First-principles data

BeHI [No. 36] | r²SCAN+rVV10 | unit cell volume (Z = 4): 239.2 Å³ | volume per atom: 19.93 Å³